PET-OMat-S+D3(BJ) (machine-learned potential) gives CH4N2S [Pmc21] a unit cell volume of 337.1 Å³ and a number of atoms in the cell of 32.
r2SCAN+rVV10 gives BaSrZnP2 [Cmc21] a unit cell volume (Z = 4) of 530.4 Å³ and a volume per atom of 26.52 Å³.
r²SCAN predicts that DyMg<sub>2</sub>Cu<sub>9</sub> [#194] has a unit cell volume of 340.6 Å³, a number of formula units Z of 2 and a volume per atom of 14.19 Å³.
PET-OMat-S (machine-learned potential) predicts that lithium arsenide (Li<sub>3</sub>As) [#194] has a unit cell volume (8 atoms) of 128.6 Å³ and a volume per atom of 16.08 Å³.
LDA gives half-Heusler ScNiSb [#216] a unit cell volume (12 atoms) of 212.8 Å³.
revPBE0 gives LiHfRhGe [F-43m] a unit cell volume of 237.1 Å³, a number of atoms in the cell of 16 and a volume per atom of 14.82 Å³.
r²SCAN gives CsLuAg<sub>8</sub>Sb<sub>4</sub> [#12] a unit cell volume of 664.2 Å³, a number of atoms in the cell of 28 and a volume per atom of 23.72 Å³.
PBEsol gives CsK₂RbAu₂P₂ [Pm, No. 6] a unit cell volume (8 atoms) of 238.4 Å³.